Calculated properties

| Crystal | Space group | Theory | Remark | Result |
|---|---|---|---|---|
| W2Ni | Fm-3m, cubic | PET-OMat-S (machine-learned potential) | - | unit cell volume (Z = 4) 191.8 Å³ |
| PbGe2F10 | P-1, triclinic | r²SCAN | - | unit cell volume (Z = 1) 168.2 Å³ |
| Ag3Sn | Pm-3m, cubic | PET-OMAD-S (machine-learned potential) | - | unit cell volume 72.67 Å³; number of formula units Z 1 |
| BaTiN2 | Cmce, orthorhombic | r2SCAN+rVV10 | - | unit cell volume (Z = 8) 561.9 Å³ |
| Cs3Bi3S3Te2Se | Cm, monoclinic | PBEsol | - | unit cell volume (24 atoms) 800.7 Å³ |
| Mg12TeS11 | Cmmm, orthorhombic | r²SCAN | - | unit cell volume (48 atoms) 880.3 Å³; volume per atom 18.34 Å³ |
| MgAl2TiO6 | R3, rhombohedral | r2SCAN+U | - | unit cell volume (hexagonal axes, Z = 3) 278.1 Å³ |
| tungstenite (tungsten(IV) sulfide) | P63/mmc, hexagonal | LDA | - | unit cell volume 103.2 Å³; number of atoms in the cell 6; volume per atom 17.20 Å³ |
| SrSn2As2 | R-3m, rhombohedral | r2SCAN+rVV10 | - | unit cell volume (hexagonal axes, Z = 3) 412.8 Å³; volume per atom 27.52 Å³ |
| Sn2Hg2ZnSe5 | I-4m2, tetragonal | PET-MAD-S 1.6 (machine-learned potential) | - | unit cell volume 625.4 Å³; number of formula units Z 2; volume per atom 31.27 Å³ |
| NbTe5 | Cmcm, orthorhombic | r²SCAN | - | unit cell volume (24 atoms) 828.2 Å³; volume per atom 34.51 Å³ |
| CrIr3 | Pm-3m, cubic | LDA | - | unit cell volume 52.68 Å³; number of formula units Z 1 |
| Cd2SiTe4 | I-42m, tetragonal | HSEsol | - | unit cell volume 468.7 Å³; number of atoms in the cell 14 |
| AgCuHg | Imma | PBEsol | - | unit cell volume 202.0 Å³; number of formula units Z 4 |
| Ni3PtN | Pm-3m, cubic | optB88-vdW | - | unit cell volume 54.97 Å³; number of atoms in the cell 5 |
| AuCu3-type YTl3 | Pm-3m | r²SCAN | - | unit cell volume (4 atoms) 105.9 Å³ |
| Sc2S | P4/nmm, tetragonal | TM | - | unit cell volume (Z = 2) 121.5 Å³ |
| SiGe5P8 | Cc, monoclinic | PET-MAD-S 1.6 (machine-learned potential) | - | unit cell volume 1214 Å³; number of formula units Z 4; volume per atom 21.68 Å³ |
| Ba3In2Sn2 | Immm, orthorhombic | r²SCAN | - | unit cell volume (Z = 2) 538.4 Å³; volume per atom 38.46 Å³ |
| Sc2Al2CO4 | R3m | r2SCAN+rVV10 | - | unit cell volume (hexagonal axes) 292.7 Å³; number of formula units Z 3; volume per atom 10.84 Å³ |
| Sc2TaNbSe6 | R3, rhombohedral | PET-OMAD-S (machine-learned potential) | - | unit cell volume (hexagonal axes) 646.6 Å³; number of atoms in the cell 30; volume per atom 21.55 Å³ |
| magnesium wolframate | C2/c, monoclinic | PET-OMat-S+D3(BJ) (machine-learned potential) | - | unit cell volume 293.4 Å³; number of atoms in the cell 24 |
| Ti2Al | P63/mmc, hexagonal | PET-OMat-S (machine-learned potential) | - | unit cell volume (6 atoms) 98.91 Å³ |
| SrAg2GaSn | C2, monoclinic | PBEsol | doubtful: it relaxed to a cell whose proportions differ from the given one's by over 8% | unit cell volume (10 atoms) 227.6 Å³; volume per atom 22.76 Å³ |
| hafnium(IV) carbide | P63/mmc, hexagonal | PBE | - | unit cell volume 53.09 Å³; number of atoms in the cell 4 |
| TiTaOs2 | Fm-3m | PBE | - | unit cell volume (16 atoms) 248.5 Å³ |
| uranium monosilicide | Pnma, orthorhombic | r²SCAN | - | unit cell volume (Z = 4) 176.3 Å³; volume per atom 22.04 Å³ |
| RaAgF4 | I4/mcm, tetragonal | r²SCAN | - | unit cell volume (Z = 4) 453.4 Å³ |
| BaAlSi | P-6m2 | r2SCAN+D3(BJ) | - | unit cell volume 82.75 Å³; number of formula units Z 1 |
| LaPt2Tl | P63/mmc | r²SCAN | - | unit cell volume (8 atoms) 179.8 Å³; volume per atom 22.47 Å³ |
| Sc3InN4 | Cmmm, orthorhombic | r²SCAN | - | unit cell volume 187.2 Å³; number of formula units Z 2 |
| Ba2RuTaO6 | Fm-3m, cubic | PET-OMat-S (machine-learned potential) | - | unit cell volume 546.8 Å³; number of formula units Z 4 |